| compound | symmetry | functional | result |
|---|---|---|---|
| ZrPdGa | P63/mmc | DFT-PBEsol | unit cell volume (Z = 2) 99.36 Å³ |
| Cr3MoO12 | R-3 | DFT-PBE | unit cell volume (hexagonal axes) 601.0 Å³; number of formula units Z 3 |
| lutetium beryllium oxide (Lu$_{2}$BeO$_{4}$) | P2$_{1}$ | DFT-r2SCAN | unit cell volume 156.5 Å³; number of formula units Z 2; volume per atom 11.18 Å³ |
| SnGeSSe | P2$_{1}$/m | r2SCAN+rVV10 | unit cell volume 194.2 Å³; number of atoms in the cell 8 |
| CdI2-type SnSe$_{2}$ | - | r2SCAN+rVV10 | unit cell volume 79.21 Å³; number of atoms in the cell 3; volume per atom 26.40 Å³ |
| Ag2CdGa12Te20 | R3 | r2SCAN+rVV10 | unit cell volume (hexagonal axes) 3277 Å³; number of formula units Z 3 |
| PrCu9Cd2 | P4/mbm | PET-OMat-S (machine-learned potential) | unit cell volume 361.4 Å³; number of formula units Z 2; volume per atom 15.06 Å³ |
| InGa$_{2}$AlAsP$_{3}$ | Cm | DFT-r2SCAN | unit cell volume 355.4 Å³; number of atoms in the cell 16 |
| BaSrSbCl | R3m | PET-MAD-S 1.6 (machine-learned potential) | unit cell volume (hexagonal axes, 12 atoms) 453.7 Å³ |
| La$_{6}$Sb$_{3}$P$_{2}$Se | C2/m | r2SCAN+rVV10 | unit cell volume 747.6 Å³; number of atoms in the cell 24 |
| rhombohedral CsGeBr$_{3}$ | - | revPBE+D3 | unit cell volume (hexagonal axes) 536.7 Å³; number of formula units Z 3; volume per atom 35.78 Å³ |
| WAu$_{7}$ intermetallic | Im$\bar{3}$m | PET-OMat-S (machine-learned potential) | unit cell volume 285.0 Å³; number of formula units Z 2 |
| B3N2P | I-4m2 | AM05 | unit cell volume (12 atoms) 91.00 Å³ |
| tantalum vanadium carbide (TaV$_{2}$C$_{2}$) | R$\bar{3}$m | DFT-PBEsol | unit cell volume (hexagonal axes, 15 atoms) 163.2 Å³ |
| YIn2AlN4 | Cmmm | DFT-PBEsol | unit cell volume (16 atoms) 190.6 Å³ |
| NbZrSi2O8 | I-4m2 | DFT-PBE | unit cell volume (24 atoms) 264.6 Å³; volume per atom 11.03 Å³ |
| silver zinc indium selenide (AgZnInSe$_{3}$) | Cm | r2SCAN+rVV10 | unit cell volume (Z = 2) 309.1 Å³ |
| Sr2BaGa | P4mm | DFT-r2SCAN | unit cell volume (Z = 1) 177.1 Å³; volume per atom 44.26 Å³ |
| Ca2MgIr2Sn3 | Cm | DFT-r2SCAN | unit cell volume (16 atoms) 355.5 Å³ |
| Sr2RuRh3 | R-3m | DFT-PBEsol | unit cell volume (hexagonal axes, 18 atoms) 333.4 Å³ |
| Ti$_{4}$PtZn intermetallic | P4/mmm | PET-OMat-S (machine-learned potential) | unit cell volume (Z = 1) 97.37 Å³; volume per atom 16.23 Å³ |
| Rb3NaAu2BiSb | Pm | DFT-PBEsol | unit cell volume (8 atoms) 275.3 Å³ |
| InSnGaTe3 | Fmm2 | HISS | unit cell volume (24 atoms) 697.0 Å³ |
| Ti3Zn6SiGe2 | C2/m | BEEF-vdW | unit cell volume (24 atoms) 361.6 Å³ |